First-principles data

Task: estimate the DFT (r2SCAN) result for Mo5SnV6 (Immm).
Answer: electrons per atom (filled shells, Sn 5p) 3.1 and band centre from the Fermi level (filled shells, Sn 5p) -3.81 eV

Q: What does DFT (r2SCAN) give for Au12InZn3 (P4/mmm)?
A: The electrons per atom (filled shells, In 5p) is 2.5 and the band centre from the Fermi level (filled shells, In 5p) is -4.28 eV.

Task: estimate the r2SCAN+rVV10 result for amorphous Sn65In35 oxide (remark: a learned potential made the glass; this method failed its lab check; its conductivities tend to be low).
Answer: Allen-Feldman thermal conductivity (100 K) 0.437 W/(m K), Allen-Feldman thermal conductivity (150 K) 0.581 W/(m K), Allen-Feldman thermal conductivity (200 K) 0.682 W/(m K), Allen-Feldman thermal conductivity (250 K) 0.753 W/(m K), Allen-Feldman thermal conductivity (400 K) 0.864 W/(m K) and Allen-Feldman thermal conductivity (500 K) 0.898 W/(m K)

Task: estimate the DFT (r2SCAN) result for Hf2PdSi2 (Immm).
Answer: states at Fermi level with spin-orbit coupling 0.47 per eV per atom

Q: What does DFT (r2SCAN) give for the rock-salt CdO (0 0 1) surface (11.8 Å thick film)?
A: The surface electron affinity is 4.8 eV.

Task: estimate the r2SCAN+U result for TlMgUBr6 (P-31c).
Answer: sizes of spin moments (with spin-orbit coupling, U) 2.68 μB and net spin moment (with spin-orbit coupling) 2.90 μB per formula unit

Q: What does MACE-MPA-0 (machine-learned potential) give for AlAs5B2Ga2 (Cm) (-1% isotropic strain within the (010) plane)?
A: The energy relative to the unstrained cell is 1.859 meV/atom and the mean in-plane stress, positive in tension is -1.554 GPa.

Q: What does DFT (r2SCAN) give for Sc3Pt4Ge4 (Immm)?
A: The shear modulus is 67.4 GPa, the Young's modulus is 177 GPa, the Poisson ratio is 0.31, the density is 10.6 g/cm³, the hydrostatic bulk modulus is 156 GPa and the universal anisotropy index is 0.23.

Task: estimate the DFT (r2SCAN) result for Ni13Ga2 (P-1).
Answer: states at the Fermi level 1.02 per eV per atom

Q: What does DFT (r2SCAN) give for La2O6PtSr (P2_1/c)?
A: The elastic constant (C11) is 201 GPa, the elastic constant (C12) is 144 GPa, the elastic constant (C13) is 93.7 GPa, the elastic constant (C22) is 212 GPa, the elastic constant (C23) is 91.3 GPa and the elastic constant (C33) is 192 GPa.

Q: What does DFT (r2SCAN) give for Hf2Mn3Mo (R-3m)?
A: The site moments (Hf) is -0.48 μB, the site moments (Mo) is -0.64 μB and the site moments (Mn) is 2.17 μB.

Task: estimate the r2SCAN with HSE06 band edges result for substitutional lead on the bismuth site (Pb_Bi) in BiMg2O6P (Pnma).
Answer: unpaired electrons (charge +1) 0.00, unpaired electrons (charge 0) 1 and unpaired electrons (charge -1) 0.00

Q: What does r2SCAN+rVV10 give for AlCr2LaO6 (R3) (remark: not the ground state)?
A: The formation energy is -2.9 eV per atom.

Q: What does DFT (r2SCAN) give for TbTl3 (Pm-3m)?
A: The states at the Fermi level per eV per atom of its element (Tb 5d) is 0.68, the states at the Fermi level per eV per atom of its element (Tl 6s) is 0.071 and the states at the Fermi level per eV per atom of its element (Tl 6p) is 0.30.

Q: What does r2SCAN+rVV10 give for Sm3Au3Sb4 (I-43d)?
A: The volume is 25 Å³ per atom.

Q: What does DFT (r2SCAN) give for AlSc6Zn3 (P2_1/m)?
A: The formation energy is -0.3 eV per atom.

Q: What does DFT (r2SCAN) give for AgAu4Bi (P6/mmm)?
A: The unscreened plasma energy of free electrons is 7.02 eV, the least unscreened plasma energy over polarisations is 6.33 eV, the lowest plasmon is 10.81 eV, the plasmonic quality −ε1/ε2 at 633 nm is 0.71, the sunlight absorbed by an opaque piece is 29 % and the daylight through a 10 nm film is 32 %.

Q: What does DFT (r2SCAN) give for Ga5Rh6Zr (Cmmm)?
A: The interband ε2 (0.5 eV) is 34, the interband ε2 (0.75 eV) is 24, the interband ε2 (1 eV) is 27, the interband ε2 (1.25 eV) is 24, the interband ε2 (1.5 eV) is 20 and the interband ε2 (2 eV) is 17.

Task: estimate the CHGNet 0.3.0 (machine-learned potential) result for Cu2In (Cmcm) ((001) in-plane biaxial strain of +1.5%, no out-of-plane cell relaxation).
Answer: lowest optical phonon at the zone centre (negative if imaginary) 46.19 cm⁻¹

Q: What does hybrid DFT (HSE06) give for O vacancy in WOF4 (I4) (remark: further charges may be stable)?
A: The transition level above valence band (+2/+1) is 3.65 eV and the transition level below conduction band (+2/+1) is 2.63 eV.

Q: What does DFT (r2SCAN) give for MgYZn4 (P6/mmm)?
A: The states at the Fermi level is 0.48 per eV per atom.

Task: estimate the r2SCAN+U result for K2MoO6P (Fmm2).
Answer: mean Bader basin volume (K) 18.5 Å³, mean Bader basin volume (Mo) 10.4 Å³, mean Bader basin volume (P) 2.8 Å³ and mean Bader basin volume (O) 15.3 Å³

Task: estimate the hybrid DFT (HSE06) result for Ga2SbAs (Cm).
Answer: volume 26 Å³ per atom

Task: estimate the LAK result for Ag7Sn2 (P-3m1) (remark: doubtful: it includes the strain energy of another functional's geometry).
Answer: formation energy 0.1 eV per atom